DFT results

With DFT (r2SCAN), we obtain for HfVRu₂ in Fm3̄m, #225 an absorption of a small sphere in water (400 to 700 nm) of 8.0 μm²/μm³ and an absorption of a small sphere in water (700 to 1350 nm) of 3.4 μm²/μm³.
With DFT (r2SCAN), we obtain for Zr3IrGa3 in Cmcm an absorption of a small sphere in water (400 to 700 nm) of 17 μm²/μm³ and an absorption of a small sphere in water (700 to 1350 nm) of 5.6 μm²/μm³.
With DFT (r2SCAN), we obtain for CoSi2 in Cmce an absorption of a small sphere in water (400 to 700 nm) of 11 μm²/μm³ and an absorption of a small sphere in water (700 to 1350 nm) of 8.4 μm²/μm³.
Calculations on CaFeAl₉ in P6₃/mmc, #194 with DFT (r2SCAN) yield an absorption of a small sphere in water (400 to 700 nm) of 8.8 μm²/μm³ and an absorption of a small sphere in water (700 to 1350 nm) of 3.3 μm²/μm³.
Calculations on Y₃Rh₂Sn₄ in C2/m, #12 with DFT (r2SCAN) yield an absorption of a small sphere in water (400 to 700 nm) of 15 μm²/μm³ and an absorption of a small sphere in water (700 to 1350 nm) of 5.9 μm²/μm³.
Calculations on La₂Co₂Si in C2/c, #15 with DFT (r2SCAN) yield an absorption of a small sphere in water (400 to 700 nm) of 13 μm²/μm³ and an absorption of a small sphere in water (700 to 1350 nm) of 3.7 μm²/μm³.
Calculations on LaZnGeF in P4/nmm, #129 with DFT (r2SCAN) yield an absorption of a small sphere in water (400 to 700 nm) of 9.2 μm²/μm³ and an absorption of a small sphere in water (700 to 1350 nm) of 2.1 μm²/μm³.
Calculations on Sr2Ag4In5 in Immm with DFT (r2SCAN) yield an absorption of a small sphere in water (400 to 700 nm) of 17 μm²/μm³ and an absorption of a small sphere in water (700 to 1350 nm) of 4.1 μm²/μm³.
With DFT (r2SCAN), we obtain for CaNiIrGa₂ in I4̄m2, #119 an absorption of a small sphere in water (400 to 700 nm) of 20 μm²/μm³ and an absorption of a small sphere in water (700 to 1350 nm) of 6.7 μm²/μm³.
Calculations on Eu₃Pt₇B₂ in R3̄m, #166 with DFT (r2SCAN) yield an absorption of a small sphere in water (400 to 700 nm) of 18 μm²/μm³ and an absorption of a small sphere in water (700 to 1350 nm) of 4.1 μm²/μm³.
Calculations on Au2PdAl in Fmmm with DFT (r2SCAN) yield an absorption of a small sphere in water (400 to 700 nm) of 20 μm²/μm³ and an absorption of a small sphere in water (700 to 1350 nm) of 4.3 μm²/μm³.
Calculations on Ca₂PdIn₈ in P4/mmm, #123 with DFT (r2SCAN) yield an absorption of a small sphere in water (400 to 700 nm) of 12 μm²/μm³ and an absorption of a small sphere in water (700 to 1350 nm) of 2.5 μm²/μm³.
Calculations on SrPdPtSi₂ in I4̄m2, #119 with DFT (r2SCAN) yield an absorption of a small sphere in water (400 to 700 nm) of 32 μm²/μm³ and an absorption of a small sphere in water (700 to 1350 nm) of 5.9 μm²/μm³.
With DFT (r2SCAN), we obtain for Mg2PtSi in P63/mmc an absorption of a small sphere in water (400 to 700 nm) of 14 μm²/μm³ and an absorption of a small sphere in water (700 to 1350 nm) of 6.2 μm²/μm³.
Calculations on SrMg₂Pt in Cmcm, #63 with DFT (r2SCAN) yield an absorption of a small sphere in water (400 to 700 nm) of 31 μm²/μm³ and an absorption of a small sphere in water (700 to 1350 nm) of 5.8 μm²/μm³.
Calculations on NbPt3 in Pmmn with DFT (r2SCAN) yield an absorption of a small sphere in water (400 to 700 nm) of 6.9 μm²/μm³ and an absorption of a small sphere in water (700 to 1350 nm) of 3.4 μm²/μm³.
With r2SCAN+rVV10, we obtain for iridium disulphide (IrS₂) in P1̄, #2 an absorption of a small sphere in water (400 to 700 nm) of 8.3 μm²/μm³ and an absorption of a small sphere in water (700 to 1350 nm) of 1.8 μm²/μm³.
With DFT (r2SCAN), we obtain for Th3SnC in Cmcm an absorption of a small sphere in water (400 to 700 nm) of 16 μm²/μm³ and an absorption of a small sphere in water (700 to 1350 nm) of 5.0 μm²/μm³.
With DFT (r2SCAN), we obtain for WAl₆ in Cmcm, #63 an absorption of a small sphere in water (400 to 700 nm) of 7.1 μm²/μm³ and an absorption of a small sphere in water (700 to 1350 nm) of 3.7 μm²/μm³.
With DFT (r2SCAN), we obtain for Ca4Pt in Pm-3m an absorption of a small sphere in water (400 to 700 nm) of 56 μm²/μm³ and an absorption of a small sphere in water (700 to 1350 nm) of 5.5 μm²/μm³.
Calculations on ScHfFeRu in F4̄3m, #216 with DFT (r2SCAN) yield an absorption of a small sphere in water (400 to 700 nm) of 11 μm²/μm³ and an absorption of a small sphere in water (700 to 1350 nm) of 5.0 μm²/μm³.
Calculations on MgSnSb in P2₁/m, #11 with r2SCAN+rVV10 yield an absorption of a small sphere in water (400 to 700 nm) of 11 μm²/μm³ and an absorption of a small sphere in water (700 to 1350 nm) of 6.0 μm²/μm³.
Calculations on Pt9Zn2Sn in P4/mmm with DFT (r2SCAN) yield an absorption of a small sphere in water (400 to 700 nm) of 11 μm²/μm³ and an absorption of a small sphere in water (700 to 1350 nm) of 4.3 μm²/μm³.
Calculations on Rh4Zn2SnSi in P4/mmm with DFT (r2SCAN) yield an absorption of a small sphere in water (400 to 700 nm) of 18 μm²/μm³ and an absorption of a small sphere in water (700 to 1350 nm) of 6.9 μm²/μm³.